First-principles data

Q: What does r2SCAN give for tetragonal Sn3Ge5 (P-4m2) (biaxial ε∥ = -1.5%, (110) plane)?
A: The εzz (z normal to the (110) plane) is 1.231 %.

Task: estimate the r2SCAN result for Ta5Cr4 (I4/mmm) (-3% biaxial strain in the (110) plane).
Answer: εzz (z normal to the (110) plane) 3.382 %